Simulation summary

CaIrZnAl [Cmc21, No. 36] by r2SCAN => wavelength of the reflectance dip 400 nm, reflectivity at the bottom of the spectral dip 46 %
Zn4Al5 [I4/mmm] by r2SCAN => wavelength of the reflectance dip 660 nm, reflectivity at the bottom of the spectral dip 70 %
La6Ru2RhAu [R3, No. 146] by r2SCAN => wavelength of the reflectance dip 450 nm, reflectivity at the bottom of the spectral dip 51 %
Ta2NbPt8 [C2/m] by r2SCAN => wavelength of the reflectance dip 560 nm, reflectivity at the bottom of the spectral dip 54 %
CaY2Se3 [Immm, No. 71] by r2SCAN => wavelength of the reflectance dip 490 nm, reflectivity at the bottom of the spectral dip 6 %
La2ZnSi [Fm-3m, No. 225] by r2SCAN => wavelength of the reflectance dip 620 nm, reflectivity at the bottom of the spectral dip 51 %
Tm2Ni2In [Cmmm] by r2SCAN => wavelength of the reflectance dip 390 nm, reflectivity at the bottom of the spectral dip 45 %
cubic titanium trialuminide by r2SCAN => wavelength of the reflectance dip 660 nm, reflectivity at the bottom of the spectral dip 43 %
CaSc4S6 [Cmcm] by r2SCAN => wavelength of the reflectance dip 680 nm, reflectivity at the bottom of the spectral dip 6 %
MoCo2Pt [I-4m2, No. 119] by r2SCAN => wavelength of the reflectance dip 630 nm, reflectivity at the bottom of the spectral dip 59 %
Sc2MgNi3 [P4/mmm] by r2SCAN => wavelength of the reflectance dip 480 nm, reflectivity at the bottom of the spectral dip 37 %
TlSn2Cl6 [C2/m, No. 12] by r2SCAN+rVV10 => wavelength of the reflectance dip 460 nm, reflectivity at the bottom of the spectral dip 9 %
ScCoPdAl [F-43m, No. 216] by r2SCAN => wavelength of the reflectance dip 610 nm, reflectivity at the bottom of the spectral dip 48 %
Ag2As2Se5 [C2/m, No. 12] by r2SCAN+rVV10 => wavelength of the reflectance dip 470 nm, reflectivity at the bottom of the spectral dip 25 %
ordered SrIn0.5Ga0.5 [P4/mmm, No. 123] by r2SCAN => wavelength of the reflectance dip 560 nm, reflectivity at the bottom of the spectral dip 51 %
BaSi [Pnma] by r2SCAN => wavelength of the reflectance dip 600 nm, reflectivity at the bottom of the spectral dip 35 %
Ca3AgGa3Sn2 [P-62m, No. 189] by r2SCAN => wavelength of the reflectance dip 410 nm, reflectivity at the bottom of the spectral dip 53 %
Sc3Pd4In2 [P-3m1, No. 164] by r2SCAN => wavelength of the reflectance dip 520 nm, reflectivity at the bottom of the spectral dip 36 %
Ba2Pd4AgGe3 [P-4m2, No. 115] by r2SCAN => wavelength of the reflectance dip 430 nm, reflectivity at the bottom of the spectral dip 35 %
LaTaRu [P4/nmm, No. 129] by r2SCAN => wavelength of the reflectance dip 470 nm, reflectivity at the bottom of the spectral dip 49 %
ScNbSb [I4/mmm, No. 139] by r2SCAN => wavelength of the reflectance dip 400 nm, reflectivity at the bottom of the spectral dip 36 %
ScPdIn5 [P4/mmm] by r2SCAN => wavelength of the reflectance dip 440 nm, reflectivity at the bottom of the spectral dip 55 %
Sc6HfS8 [Fm-3m] by r2SCAN => wavelength of the reflectance dip 470 nm, reflectivity at the bottom of the spectral dip 4 %
Cu2AgZn3 [P4/mmm, No. 123] by r2SCAN => wavelength of the reflectance dip 510 nm, reflectivity at the bottom of the spectral dip 44 %